Calculated properties

With DFT-r2SCAN, we obtain for GdCuO₃ (space group Pnma, No. 62) a ΔE_hull of 28 meV per atom, a cohesive energy of 5.50 eV atom⁻¹ and a ρ of 7.69 g/cm^3.

Calculations on PdTaF6 (space group I4/mmm) with r²SCAN shifted to the HSE06 gap yield a refractive index at 589 nm (E ⊥ c) of 1.48 and a refractive index along the c axis at 589 nm of 1.49.

Calculations on γ-gallium selenide with r²SCAN + SOC yield a relaxation-time-normalized electrical conductivity of the undoped crystal at 900 K of 0.0012 ×10¹⁸ per Ω m s.

Calculations on TiVW (space group P1̄, No. 2) with DFT-r2SCAN yield a theoretical band gap with SOC of 0.00 eV.

With DFT-r2SCAN, we obtain for LiZnPS₄ (lithium zinc thiophosphate) (space group I4̄, No. 82) (at 600 K) a κ_L along a of 2.0 W m⁻¹ K⁻¹, a κ_lat (b axis) of 2.0 W m⁻¹ K⁻¹ and a κ_L along c of 2.6 W m⁻¹ K⁻¹.

Calculations on NaPrCr₂O₈ (space group I4̄m2, No. 119) with DFT-r2SCAN (remark: 4f levels left out) yield a ΔE_hull of 0.0 meV per atom and a ρ of 3.84 g/cm^3.

Calculations on Re₂CoGa (space group F4̄3m, No. 216) (on the lattice of Mn2CoGa) with SevenNet-l3i5 (machine-learned potential) yield a softest optical mode frequency at q = 0 (negative if unstable) of 138.1 cm^-1.

Calculations on La₂Mg₄PtAg (space group Amm2, No. 38) with DFT-r2SCAN yield an electronic density of states N(E_F) with SO coupling of 0.51 per eV per atom.

Calculations on Ag2HgSiSe2S2 (space group C2) with DFT-r2SCAN yield a hole effective mass along the b axis of 0.68 m₀, a hole eff. mass (c direction) of 0.77 m₀ and a hole effective mass along a* of 5.7 m₀.

Calculations on C₉H₁₇Cl₄N₃O₅Pt (space group P1̄, No. 2) with r²SCAN+rVV10 yield a minimum nitrogen–platinum bond distance d_min of 2.02 Å, a minimum hydrogen–chlorine bond distance d_min of 2.17 Å and a minimum platinum–chlorine bond distance d_min of 2.32 Å.

Calculations on cuprite Cu₂O(110) with a body-centered cubic V(110) overlayer with r²SCAN+rVV10 with HSE06 band edges (remark: this method failed a lab check: a barrier's change between two metals on one substrate) yield a φ_Bn of 1.16 eV and a φ_Bp of 0.794 eV.

Calculations on Mo4ZrS10 (space group P-3m1) with rev-vdW-DF2 yield a D(E) averaged from about 0.4 eV below to about 0.4 eV above E_F of 0.476 states/eV per atom.

With r²SCAN+rVV10, we obtain for amorphous Ta51Si35Hf14 oxide (remark: a learned potential made the glass; the cells have voids) a 300 K min. thermal conductivity (Cahill-Pohl) of 0.77 W m⁻¹ K⁻¹, a Cahill-Pohl minimum thermal conductivity at high temperature of 0.83 W m⁻¹ K⁻¹, a longitudinal acoustic velocity of 4.20 km s⁻¹ and a transverse sound velocity of 2.34 km s⁻¹.

Calculations on Rb₃LaPu₂S₆ (space group C2/m, No. 12) with r²SCAN+rVV10 yield a ΔE_hull of 1 meV per atom, a cohesive energy of 4.75 eV atom⁻¹, a ρ of 5.12 g/cm^3 and a formation energy with SOC of -2.019 eV atom⁻¹.

Calculations on ScTlGeBr6 (space group P312) (on the lattice of ScTlGeCl6) with HSE06+BSE yield a binding energy E_bind of the lowest momentum-direct exciton of 0.582 eV, a spectral position of the lowest-energy bright exciton of 2.659 eV and a refractive index at 589 nm including excitonic effects of 2.635.

Calculations on BiAlTeO₆ (space group P312, No. 149) with DFT-r2SCAN yield a high-frequency dielectric constant ε_∞ (r2SCAN) of 4.42.